Within r²SCAN, rhombohedral Na3VO4·3H2O in R3 is found to have a 3d orbital population per V atom (occupied states) of 3.0, an occupied V 3d band center relative to the valence band maximum of -2.34 eV, a 2p orbital population per O atom (occupied states) of 5.0, an occupied O 2p band center relative to the valence band maximum of -2.21 eV, a 1s orbital population per H atom (occupied states) of 0.4 and an occupied H 1s band center relative to the valence band maximum of -6.60 eV.
tetragonal Mg3SnTe4 in I-42m was studied in B1WC, where its calculated Eg equals 1.56 eV.
NdB2C2 in P4/mbm was studied in r²SCAN, where its main component Vzz of the EFG tensor at B equals 1.62 ×10²¹ V/m², its EFG asymmetry parameter η at the B site equals 0.24, its magnitude of the B quadrupole coupling constant equals 1.59 MHz, its highest nuclear quadrupole resonance frequency of boron equals 0.803 MHz, its main component Vzz of the EFG tensor at C equals 2.11 ×10²¹ V/m² and its EFG asymmetry parameter η at the C site equals 0.16.
Within r²SCAN, hexagonal NdPdSn in P-62m is found to have a width of the hyperbolic region of 0.00 eV and a mean ε2 over 800–2500 nm (interband only, no Drude term) of 26.
NaInTe2 in I-42d was studied in PBEsol, where its average electron effective mass equals 0.19 m0.
Within HSEsol, a sheet of Na2BrI (on the lattice of Ag2BrI) is found to have a calculated Eg of 4.37 eV.
Within a dielectric-dependent hybrid+SOC, a β-(Al0.25Ga0.75)2O3/β-(Al0.625Ga0.375)2O3 heterostructure on β-Al0.75Ga1.25O3(001) is found to have a conduction band offset (β-(Al0.625Ga0.375)2O3 relative to β-(Al0.25Ga0.75)2O3) of 0.775 eV, a calculated energy gap of β-(Al0.25Ga0.75)2O3 of 5.611 eV and a calculated energy gap of β-(Al0.625Ga0.375)2O3 of 6.570 eV.
Within r2SCAN with HSE06 band edges, a silicon-on-nitrogen antisite defect in orthorhombic LiSi2N3 in Cmc21 (Wyck. 4a, frac. coords. 0 0.23 0.57) (remark: further charges may be stable) is found to have a number of unpaired electrons per defect of charge +3 of 0.00, a number of unpaired electrons per defect of charge +2 of 1, a number of unpaired electrons per defect of charge 0 of 1 and a number of unpaired electrons per defect of charge -1 of 0.00.